Computed values

Sc₂TeSe₂ (Fddd) | r2SCAN+rVV10 | magnetic moment: 0.00 μB/formula unit
C₂₆H₂₈CoN₄O₁₂ (P-1) | r2SCAN+rVV10 | net magnetic moment: 3.00 μB/formula unit
huntite-type SmAl₃(BO₃)₄ | r2SCAN meta-GGA (remark: 4f moments left out) | total spin moment per formula unit: 0.00 μB
TmAgTe2 (R-3m) | HSEsol (remark: 4f moments left out) | total spin moment per formula unit: 0.00 μB
Ta₂O₅ (ditantalum pentoxide) (C2) | r2SCAN+rVV10 | net magnetic moment: 0.00 μB/formula unit
Ba6CeO8 (Fm-3m) | r2SCAN meta-GGA | magnetic moment: 0.00 μB/formula unit
La₂MnAlO₆ (P4/mmm) | mTASK (remark: other calculations of this phase find no net moment) | magnetic moment: 4.0 μB/formula unit
Bi₁₂RuO₂₀ (R3) | r2SCAN meta-GGA | total magnetic moment: 0.00 μB per formula unit
Tl₂AgVO₄ (C2/c) | r2SCAN+U | magnetic moment: 0.00 μB per formula unit
Fe₂PtNi₉ (P4/mmm) | r2SCAN meta-GGA (remark: another spin order may be lower) | net magnetic moment: 12.91 μB per formula unit
KNa2PuI6 (R3) | r2SCAN+rVV10 | net magnetic moment: 5.0 μB/formula unit
MnS (manganous sulfide) (Fm-3m) | DFT (PBEsol) (remark: not the ground state) | magnetic moment: 4.21 μB per formula unit
Hf₄S₅ (I4/m) | r2SCAN+rVV10 | magnetic moment: 0.00 μB per formula unit
SrSm₂BeO₅ (Pna2₁) | HSE06 hybrid DFT (remark: 4f moments left out) | total magnetic moment: 0.00 μB per formula unit
NaZr₆Ta₃Nb₆N₁₂S₆ (P-62m) | r2SCAN meta-GGA | total spin moment: 0.00 μB per formula unit
BaSrMo₂O₆ (Fm-3m) | r2SCAN meta-GGA | net magnetic moment: 0.00 μB/formula unit
ZrZnAl₂ (P4/mmm) | r2SCAN meta-GGA | magnetic moment: 0.00 μB/formula unit
LiFeO₂ (lithium iron dioxide) (C2/m) | DFT (PBEsol) (remark: other calculations of this phase find no net moment) | total magnetic moment: 1.0 μB per formula unit
VNbO4 (Imm2) | r2SCAN meta-GGA (remark: another spin order may be lower) | magnetic moment: 2.00 μB per formula unit
NiFe₂TiO₆ (R3) | optB88-vdW | total magnetic moment: 4.0 μB/formula unit
LaMn₃AlN₄ (I4₁/a) | r2SCAN meta-GGA | total magnetic moment per formula unit: 0.00 μB
CuFeSe₂ (copper iron diselenide) (P-42m) | r2SCAN+D4 (remark: in its own antiferromagnetic order) | total magnetic moment per formula unit: 0.00 μB
LiPd2Ag3 (Cmmm) | r2SCAN meta-GGA | magnetic moment: 0.00 μB/formula unit
InVCl₂F₂ (P4/mmm) | r2SCAN+U | total magnetic moment per formula unit: 0.00 μB
TiV₆Fe₂ (C2/m) | r2SCAN meta-GGA | net magnetic moment: 0.00 μB/formula unit
CeCoIn₅ (P4/mmm) | r2SCAN+D3 (remark: in its own antiferromagnetic order) | magnetic moment: 0.00 μB per formula unit
CdMn₃Ti₂O₈ (Imm2) | r2SCAN+U | net magnetic moment: 0.00 μB/formula unit
Cs2OsBr6 (Fm-3m) | r2SCAN meta-GGA | total spin moment per formula unit: 2.00 μB
CoIrAl (F-43m) | SOGGA (remark: another spin order may be lower) | net magnetic moment: 2.14 μB per formula unit
Cr₂SiO₄ (chromous orthosilicate) (Fddd) | SCAN (remark: in its own antiferromagnetic order) | total magnetic moment per formula unit: 0.00 μB
LaCr₂Tl₂Al₈ (Cmcm) | DFT (PBE) (remark: another spin order may be lower) | total spin moment: 4.48 μB per formula unit
NaRh₄S₈ (R3m) | r2SCAN meta-GGA (remark: the magnetic order is undecided) | total magnetic moment: 1.81 μB/formula unit